{"formula": "Al5Se8", "sg": "#216", "xc": "r²SCAN", "volume of the unit cell (Z = 4) [Å³]": 1140}
{"formula": "GeInSn3Te5", "sg": "#8", "xc": "r2SCAN+rVV10", "volume of the unit cell (Z = 2) [Å³]": 601.6}
{"formula": "Cu2IrTi", "sg": "#123", "xc": "GGA-PBEsol", "volume of the unit cell (4 atoms) [Å³]": 51.88}
{"formula": "K2Ba3Nb2Re2O13", "sg": "I4/mmm", "xc": "r²SCAN", "volume of the unit cell [Å³]": 604.1, "number of atoms in the cell": 44}